Computed values

Compound	Space group	Method	Reflectance trough wavelength [nm]	dip reflectivity R_dip [%]
TaAu	P4/nmm	r²SCAN	400	48
monoclinic Mg₅Rh₂Zn₅	C2/m	r²SCAN	700	56